DFT results

Task: estimate the r²SCAN result for CdGeAsP in Cc, monoclinic (at 300 K).
Answer: frequency ω at which the normalized cumulative κL reaches 50% 33 cm-1 and frequency ω at which the normalized cumulative κL reaches 90% 85 cm-1